Computed values

[r2SCAN] ordered AlP₀.₅As₀.₅ (P3m1, no. 156), (11-20) biaxial strain, ε = +1.2% (remark: doubtful): electron effective mass m* = 0.33 m_0
[LDA] ZnBeS₂ (P-4m2, no. 115), -3.6% [100] uniaxial strain, lateral dimensions fixed: electron effective mass m* = 0.38 m_0